{"formula": "In8Ag4Sr", "sg": "I4/mmm, #139", "xc": "DFT-r2SCAN", "E_f [eV per atom]": -0.17}